Calculated properties

We ran r2SCAN meta-GGA on MgNbFeIr [#216] and found that its Néel point is 468 K, its T_MF is 654 K, its Curie-Weiss temperature θ_CW is -571 K, its width of the magnon spectrum is 268 meV and its spin-wave velocity along the fastest direction is 91 km/s.

We ran r²SCAN+U on SrLaFeRuO6 [#7] (remark: Some of its fitted couplings may be false, so none of these values can be relied on) and found that its Néel point is 154 K, its T_MF is 215 K, its Curie-Weiss temperature θ_CW is -11 K, its width of the magnon spectrum is 68 meV, its spin-wave velocity along the fastest direction is 8.7 km/s and its min. magnon speed is 6.7 km/s.